Computed values

Q: What does HSE06 give for B4 Mn3 (C2/m, no. 12) (remark: doubtful)?
A: The cell volume V (14 atoms) is 120.7 Å³.

Task: estimate the r2SCAN result for Co1 Ge1 Li1 (P4/nmm, no. 129).
Answer: unit-cell volume (6 atoms) 87.66 Å³ and volume per atom 14.61 Å³

Task: estimate the r2SCAN result for Ag2 Y1 Zn2 (I4/mmm, no. 139).
Answer: unit cell volume (Z = 2) 191.9 Å³

Task: estimate the r²SCAN+U result for PbPuV2O8 (C2/m).
Answer: unit cell volume (Z = 2) 392.4 Å³

Task: estimate the r2SCAN result for Ag4 Au5 Ga1 (P-1, no. 2).
Answer: unit-cell volume (Z = 1) 172.5 Å³

Q: What does r²SCAN+U give for copper(II) oxide (P42/m, no. 84)?
A: The cell volume V (16 atoms) is 160.6 Å³.

Q: What does HSE06 give for Ga2 N1 P1 (P-4m2, no. 115)?
A: The conventional cell volume (Z = 2) is 123.1 Å³ and the volume per atom is 15.38 Å³.

Task: estimate the TPSS result for Bi2 O6 Te1 (Cmce, no. 64).
Answer: unit cell volume 488.8 Å³ and number of formula units Z 4

Q: What does PBE+D3 give for calcite (calcium carbonate)?
A: The cell volume (hexagonal axes, 30 atoms) is 374.1 Å³ and the volume per atom is 12.47 Å³.

Task: estimate the PBEsol result for Fe1 Nb1 Ru2 (I4/mmm, no. 139).
Answer: unit-cell volume 113.5 Å³ and number of formula units Z 2

Q: What does r²SCAN+rVV10 give for B3 C1 Hg1 K2 N2 (C2, no. 5)?
A: The unit cell volume (18 atoms) is 347.0 Å³.

Task: estimate the rev-vdW-DF2 result for Br3 Cl6 Ga1 (R-3, no. 148).
Answer: conventional cell volume (hexagonal axes, 30 atoms) 809.4 Å³